{"formula": "In2Ca2S5", "case": "isolated sheet, bilayer, one layer rotated by 180°, S directly above S", "xc": "r2SCAN+D3(BJ)", "interlayer binding energy of the bilayer [J/m2]": 0.147}
{"formula": "TlCaSCl", "case": "isolated sheet, bilayer, parallel stacking, Tl over Ca", "xc": "rev-vdW-DF2", "interlayer binding energy of the bilayer [J/m2]": 0.172}